r2SCAN meta-GGA gives ScPd6Bi (Fm-3m) a total spin moment of 0.00 μB/formula unit.
r2SCAN+rVV10 predicts that Li<sub>2</sub>ReCl<sub>6</sub> (No. 148) has a total spin moment of 0.00 μB/formula unit.
HSE06+D3 predicts that GaAlP<sub>2</sub> (No. 160) has a total spin moment of 0.00 μB/formula unit.
PW91 gives MnCo<sub>2</sub>Ge (No. 225) a total spin moment of 5.00 μB/formula unit.
DFT (PBE) gives Y<sub>2</sub>Mn<sub>2</sub>O<sub>3</sub>S<sub>3</sub> (No. 115) (remark: another spin order may be lower) a total spin moment of 7.34 μB/formula unit.
rev-vdW-DF2 gives AsTeCl (No. 12) a total spin moment of 0.00 μB/formula unit.
r2SCAN meta-GGA predicts that Y4Mg3Ni (P4/mmm) has a total spin moment of 0.5 μB/formula unit.
r2SCAN meta-GGA predicts that Ca<sub>12</sub>HgO<sub>13</sub> (No. 87) has a total spin moment of 0.00 μB/formula unit.
r2SCAN meta-GGA gives Nb<sub>2</sub>Fe<sub>2</sub>CoSi (No. 63) a total spin moment of 0.00 μB/formula unit.
DFT (PBE) gives CaCo5 (P6/mmm) a total spin moment of 7.95 μB/formula unit.
r2SCANh predicts that TlAg<sub>7</sub>Zn<sub>16</sub>Ga<sub>8</sub>S<sub>32</sub> (No. 121) has a total spin moment of 0.00 μB/formula unit.
LAK gives LiGd3Ag4 (Im-3m) (remark: another spin order may be lower) a total spin moment of 24.73 μB/formula unit.
r2SCAN meta-GGA gives RbAu3Te2 (P-3m1) a total spin moment of 0.00 μB/formula unit.
r2SCAN meta-GGA predicts that PaHfPt<sub>4</sub> (No. 107) has a total spin moment of 0.00 μB/formula unit.
r2SCAN+rVV10 gives LiHoS<sub>2</sub> (No. 166) (remark: 4f moments left out) a total spin moment of 0.00 μB/formula unit.
r2SCAN meta-GGA gives Ti<sub>3</sub>W<sub>2</sub>ReSi<sub>12</sub> (No. 181) a total spin moment of 0.00 μB/formula unit.
optPBE-vdW predicts that RbMgCrBr<sub>6</sub> (No. 149) (remark: another spin order may be lower) has a total spin moment of 3.00 μB/formula unit.
r2SCAN meta-GGA predicts that Sr<sub>2</sub>FeNbO<sub>6</sub> (No. 12) (remark: not the ground state) has a total spin moment of 5.0 μB/formula unit.
r2SCAN meta-GGA predicts that Sr<sub>2</sub>Ni<sub>15</sub>Cu<sub>2</sub> (No. 166) has a total spin moment of 8.44 μB/formula unit.
r2SCAN+rVV10 gives Cs<sub>2</sub>O (No. 162) a total spin moment of 0.00 μB/formula unit.
r2SCAN+rVV10 gives RbIn<sub>3</sub>S<sub>4</sub> (No. 97) a total spin moment of 0.00 μB/formula unit.
r2SCAN meta-GGA gives Na2MnH2O (R3m) a total spin moment of 0.00 μB/formula unit.
r2SCAN+rVV10 predicts that AsI3 (P-3) has a total spin moment of 0.00 μB/formula unit.
HSE06+D3 predicts that PtSbP (No. 198) has a total spin moment of 0.00 μB/formula unit.